Computed values

[r2SCAN+U] Mo6O11 (No. 2): unit cell volume = 401.5 Å³, number of formula units Z = 2
[vdW-DF3-opt2] MgCd4S5 (No. 82): unit cell volume (20 atoms) = 497.2 Å³
[PBEsol] FeCoMnNi (No. 47): unit cell volume (4 atoms) = 41.47 Å³
[r2SCAN+rVV10] MoSb2O6 (No. 42): unit cell volume = 502.9 Å³, number of atoms in the cell = 36
[PBEsol] InAlPAs (No. 160): unit cell volume (hexagonal axes) = 577.4 Å³, number of atoms in the cell = 24
[r2SCAN+rVV10] Lu2BiAsO8 (No. 5): unit cell volume = 286.6 Å³, number of atoms in the cell = 24
[PET-OMat-S (machine-learned potential)] Ti3Nb (No. 38) (remark: doubtful: it relaxed to a cell whose proportions differ from the given one's by over 8%): unit cell volume = 140.6 Å³, number of atoms in the cell = 8, volume per atom = 17.57 Å³
[r2SCAN] MnSe2 (Pnnm): unit cell volume = 133.9 Å³, number of formula units Z = 2
[r2SCAN] B2NAs (P-4m2): unit cell volume (4 atoms) = 38.28 Å³
[r2SCAN+rVV10] WO2I2 (Imm2): unit cell volume (10 atoms) = 245.1 Å³
[r2SCAN] Ag2MgGeO4 (No. 7): unit cell volume (Z = 2) = 220.5 Å³
[PET-MAD-S 1.6 (machine-learned potential)] Al2InGa3AsN5 (P3): unit cell volume (Z = 1) = 157.6 Å³
[r2SCAN] Zr2CS MAX phase (P63/mmc): unit cell volume (8 atoms) = 124.2 Å³
[r2SCAN+rVV10] Y2Sc2ZrP3 (No. 14): unit cell volume = 640.3 Å³, number of formula units Z = 4, volume per atom = 20.01 Å³
[HSE06] SrZnSbH (No. 156): unit cell volume (4 atoms) = 86.04 Å³
[r2SCAN] GdSc3O6 (No. 19): unit cell volume = 983.2 Å³, number of formula units Z = 8, volume per atom = 12.29 Å³